r²SCAN+rVV10 gives RbSc5Te8 (C2/m) a volume of 31.4 A^3/atom.

r²SCAN+U gives Ba<sub>3</sub>CoO<sub>4</sub> (C2/c) a volume of 18.6 A^3/atom.

r²SCAN+U gives Co<sub>3</sub>La<sub>2</sub>O<sub>9</sub>Sr (P-1) a volume of 11.3 A^3/atom.

SCAN+rVV10 gives AgCdLaP<sub>2</sub> (P3m1) a volume of 22.1 A^3/atom.

r2SCAN meta-GGA gives CaCd4O5 (I4/m) a volume of 13.2 A^3/atom.

r2SCAN meta-GGA gives GePd<sub>2</sub>Sr<sub>2</sub> (C2/c) a volume of 23.8 A^3/atom.

MACE-MPA-0 (machine-learned potential) predicts that Co5RhPt2 (P3m1) has a volume of 12.9 A^3/atom.

PET-OMat-S (machine-learned potential) predicts that AlAsGa<sub>3</sub>P<sub>3</sub> (Pmm2) has a volume of 21.5 A^3/atom.

SCAN+rVV10 gives CdMg<sub>3</sub>S<sub>3</sub>Te (R3m) (uniaxially strained by +1% along [11-20]) a volume of 25.4 A^3/atom.

r²SCAN+rVV10 predicts that AgInMg<sub>2</sub>Se<sub>4</sub> (I-42m) has a volume of 26.8 A^3/atom.

SevenNet-l3i5 (machine-learned potential) predicts that iron digermanide (FeGe<sub>2</sub>) (P4<sub>2</sub>/mnm) has a volume of 17.5 A^3/atom.

HSE06 hybrid DFT predicts that Cl<sub>3</sub>CsK<sub>2</sub> (P-3m1) has a volume of 35.5 A^3/atom.